| crystal | symmetry | method | result | experiment |
|---|---|---|---|---|
| Ta3W8N18 | Amm2 | r²SCAN | shear modulus G 187 GPa; Young's modulus E 461 GPa | - |
| Zr$_{5}$Al$_{6}$C$_{9}$ | No. 166 | r²SCAN | shear modulus G 164 GPa; Young's modulus E 388 GPa | - |
| VCrMn | No. 99 | r²SCAN | shear modulus G 87.4 GPa; Young's modulus E 203 GPa; lateral contraction ratio ν 0.16; crystallographic density D$_{x}$ 6.63 g/cm^3; K 99.3 GPa; Ranganathan–Ostoja-Starzewski anisotropy index 0.10 | - |
| ordered Zr$_{0.25}$Ti$_{0.75}$C | No. 166 | r²SCAN | shear modulus G 181 GPa; Young's modulus E 438 GPa | - |
| TaAu4 | I4/mmm | r²SCAN | shear modulus G 35 GPa; Young's modulus E 98 GPa | - |
| BaCo$_{2}$V$_{2}$O$_{8}$ | No. 142 | r²SCAN+U | shear modulus G 47.4 GPa; Young's modulus E 122 GPa; lateral contraction ratio ν 0.29; crystallographic density D$_{x}$ 4.93 g/cm^3; K 97.0 GPa; Ranganathan–Ostoja-Starzewski anisotropy index 0.11 | - |
| In$_{5}$Sn$_{2}$Bi$_{5}$ | No. 12 | r²SCAN+rVV10 | shear modulus G 6.3 GPa; Young's modulus E 18.2 GPa; lateral contraction ratio ν 0.43; crystallographic density D$_{x}$ 8.91 g/cm^3; K 45.8 GPa; Ranganathan–Ostoja-Starzewski anisotropy index 4.4 | - |
| NdZnAsO | No. 129 | r²SCAN+rVV10 | shear modulus G 44 GPa; Young's modulus E 112 GPa | - |
| orthorhombic LiMgN | - | r²SCAN | shear modulus G 86.5 GPa; Young's modulus E 203 GPa; lateral contraction ratio ν 0.17; crystallographic density D$_{x}$ 2.43 g/cm^3; K 104 GPa; Ranganathan–Ostoja-Starzewski anisotropy index 0.45 | LiMgN (antifluorite type): density 2.41 g/cm³ |
| Ti$_{5}$Ta$_{3}$Al$_{2}$B$_{8}$C$_{2}$ | No. 194 | r²SCAN | shear modulus G 190 GPa; Young's modulus E 446 GPa | - |
| Mg6Cu16Si7-type Hf$_{6}$Ni$_{16}$Ge$_{7}$ | - | r²SCAN | shear modulus G 96 GPa; Young's modulus E 248 GPa | - |
| KAl$_{7}$Si$_{2}$F$_{30}$ | No. 15 | r²SCAN | shear modulus G 40 GPa; Young's modulus E 91 GPa | - |
| MgScAlS$_{4}$ | No. 74 | r²SCAN | shear modulus G 41.8 GPa; Young's modulus E 108 GPa; lateral contraction ratio ν 0.29; crystallographic density D$_{x}$ 2.66 g/cm^3; K 85.2 GPa; Ranganathan–Ostoja-Starzewski anisotropy index 0.29 | - |
| ordered YTe$_{0.8}$Se$_{0.2}$ | No. 139 | r²SCAN+rVV10 | shear modulus G 29.0 GPa; Young's modulus E 76.0 GPa; lateral contraction ratio ν 0.31; crystallographic density D$_{x}$ 6.14 g/cm^3; K 65.4 GPa; Ranganathan–Ostoja-Starzewski anisotropy index 2.1 | - |
| LaNiZnGe$_{2}$ | No. 129 | r²SCAN | shear modulus G 56.1 GPa; Young's modulus E 142 GPa; lateral contraction ratio ν 0.26; crystallographic density D$_{x}$ 7.45 g/cm^3; K 99.8 GPa; Ranganathan–Ostoja-Starzewski anisotropy index 0.25 | - |
| Sc$_{3}$Cu$_{4}$Ge$_{4}$ | No. 71 | r²SCAN | shear modulus G 72 GPa; Young's modulus E 180 GPa | - |